KNaRe2O8 in I-4 / r²SCAN / unit cell volume: 371.5 Å³ / number of formula units Z: 2
BaMgI$_{4}$ in I-42m / r²SCAN+rVV10 / unit cell volume (12 atoms): 523.2 Å³
barium dysprosium niobate in Fm-3m / r²SCAN / unit cell volume: 606.0 Å³ / number of atoms in the cell: 40
C5N4 in R3c / r²SCAN+D3(BJ) / unit cell volume (hexagonal axes, 54 atoms): 745.6 Å³ / volume per atom: 13.81 Å³
Hf$_{6}$PtSn in Pm-3 / r²SCAN / unit cell volume: 163.9 Å³ / number of formula units Z: 1
PmCd$_{2}$Sn in P4/mmm / r²SCAN / unit cell volume (Z = 1): 99.00 Å³ / volume per atom: 24.75 Å³
IrAlO$_{4}$ in I4$_{1}$md / r²SCAN / unit cell volume (24 atoms): 235.1 Å³
AuCuSb$_{2}$Se$_{4}$ in I-4 / PBEsol+D3(BJ) (remark: doubtful: it relaxed to a cell whose proportions differ from the given one's by over 8%) / unit cell volume: 424.9 Å³ / number of formula units Z: 2
Mg$_{2}$Rh$_{3}$In in Cmmm / LDA / unit cell volume: 178.9 Å³ / number of formula units Z: 2
Cd$_{2}$Ge$_{3}$O$_{8}$ in C2/m / CHGNet 0.3.0 (machine-learned potential) / unit cell volume: 310.0 Å³ / number of formula units Z: 2
gallium(III) phosphate in I-4 / GGA-PBEsol / unit cell volume: 180.8 Å³ / number of formula units Z: 2 / volume per atom: 15.07 Å³
CSi$_{7}$ in R3 / PET-OMat-S (machine-learned potential) / unit cell volume (hexagonal axes, Z = 3): 382.5 Å³